Simulation summary

We ran r²SCAN+D3(BJ) on Ca2Mg2AsS2Cl in No. 44 and found that its unit cell volume is 342.1 Å³ and its number of formula units Z is 2.
When Pd2AuCu3 in No. 123 is calculated with BEEF-vdW, the unit cell volume (Z = 1) is 87.07 Å³ and the volume per atom is 14.51 Å³.
We ran MS1 on Ta4NbW5 in No. 123 and found that its unit cell volume is 164.9 Å³ and its number of formula units Z is 1.
When B2NP in No. 156 is calculated with optB88-vdW, the unit cell volume is 36.21 Å³ and the number of atoms in the cell is 4.
When Ge2Si3 in No. 160 is calculated with PBE, the unit cell volume (hexagonal axes) is 649.4 Å³ and the number of formula units Z is 6.
When GeBPO6 in No. 1 is calculated with HSE06, the unit cell volume is 98.82 Å³ and the number of formula units Z is 1.
We ran PBE+U on Ba4Ni2In2O9 in No. 69 and found that its unit cell volume is 1161 Å³, its number of atoms in the cell is 68 and its volume per atom is 17.08 Å³.
We ran PBEsol on ScTlS2 in No. 166 and found that its unit cell volume (hexagonal axes, 12 atoms) is 267.0 Å³ and its volume per atom is 22.25 Å³.
When Pb4MoWCr2O12 in No. 139 is calculated with PBE (remark: not the ground state; doubtful), the unit cell volume is 507.4 Å³, the number of atoms in the cell is 40 and the volume per atom is 12.69 Å³.
When Cs2RhAgH6 in No. 164 is calculated with r2SCAN, the unit cell volume (10 atoms) is 180.5 Å³.
When NaRbAu2 in Fm-3m is calculated with rev-vdW-DF2, the unit cell volume (16 atoms) is 453.2 Å³.
When HfRh2P2 in No. 164 is calculated with r2SCAN, the unit cell volume (Z = 1) is 77.60 Å³.